Tersoff (force field) gives tetragonal Ge7Si (P-4m2, no. 115) a cell volume of 178.2 Å³ and a number of atoms in the cell of 8.